Crystal & Space group & Theory & L* & CIELAB a* & b* & C* (CIELAB color) \\
\hline
Co2FeAl & P4/mmm & r2SCAN meta-GGA & 80 & -2 & 4 & 4 \\
Ca$_{4}$Hg$_{3}$Cd & R$\bar{3}$m & r2SCAN meta-GGA & 82 & 8 & 6 & 10 \\
Fr$_{2}$In$_{3}$ & I4/mmm & r2SCAN meta-GGA & 80 & -1 & 4 & 4 \\
La$_{2}$Au$_{3}$Ga & Imm2 & r2SCAN meta-GGA & 76 & -3 & 9 & 9 \\
Pd$_{2}$PtAg$_{5}$ & Pbam & r2SCAN meta-GGA & 79 & 2 & 6 & 6 \\
CaIr2Si2 & I4/mmm & r2SCAN meta-GGA & 73 & -2 & 7 & 7 \\
ScTaFe$_{2}$ & P4/mmm & r2SCAN meta-GGA & 78 & 0.00 & -2 & 2 \\
LaYRh$_{4}$In$_{2}$ & P$\bar{6}$m2 & r2SCAN meta-GGA & 81 & -1 & 3 & 3 \\
Sc$_{3}$SiN$_{2}$ & P6$_{3}$/mmc & r2SCAN meta-GGA & 74 & 0.00 & 4 & 4 \\
Ca$_{4}$IrGa$_{3}$ & Pmm2 & r2SCAN meta-GGA & 77 & -2 & 7 & 7 \\
ZrGe$_{3}$ & Cmcm & r2SCAN meta-GGA & 82 & -1 & 1 & 2 \\
Ca$_{3}$Ag$_{2}$ & P4/mbm & r2SCAN meta-GGA & 88 & 1 & 4 & 4 \\
SrNi$_{2}$Ga$_{2}$ & P4/nmm & r2SCAN meta-GGA & 83 & 0.00 & 8 & 8 \\
Ca$_{4}$Mg$_{3}$Al & P4/mmm & r2SCAN meta-GGA & 82 & -2 & 3 & 4 \\
Sr$_{4}$Pt$_{3}$Zn & Pmm2 & r2SCAN meta-GGA & 73 & -3 & 1 & 3 \\
La$_{4}$NS$_{3}$ & I4/mmm & r2SCAN meta-GGA & 40 & 27 & -14 & 30 \\
La3NiRh2InSn2 & Amm2 & r2SCAN meta-GGA & 77 & 1 & 3 & 3 \\
Yb$_{2}$Ge & Pnma & r2SCAN meta-GGA & 74 & 1 & -2 & 2 \\
YNiAl4Ge2 & R-3m & r2SCAN meta-GGA & 77 & -3 & 2 & 4 \\
La3Pt7B2 & R-3m & r2SCAN meta-GGA & 77 & 3 & 7 & 7 \\
Ca3Pd8In & R3m & r2SCAN meta-GGA & 80 & 2 & 2 & 3 \\